Calculated properties

According to r2SCAN+rVV10, C11H20N2O4 (#2) has an E_hull of 211 meV atom⁻¹, a crystal binding energy relative to isolated atoms of 4.39 eV per atom and a mass per unit volume of 1.50 g/cm^3. At the r²SCAN level, Sr2RhRuO6 (C2/m) shows an E_hull of 0.0 meV atom⁻¹, a crystal binding energy relative to isolated atoms of 5.22 eV per atom and a mass per unit volume of 6.19 g/cm^3. According to r²SCAN, CaRuF6 (#148) has an E_hull of 0.0 meV atom⁻¹, a crystal binding energy relative to isolated atoms of 4.55 eV per atom and a mass per unit volume of 3.54 g/cm^3. According to r²SCAN, Zr2Pd2AlSb (#122) has an E_hull of 18 meV atom⁻¹, a crystal binding energy relative to isolated atoms of 5.13 eV per atom, a mass per unit volume of 7.30 g/cm^3 and a ΔHf (incl. SOC) of -0.846 eV per atom.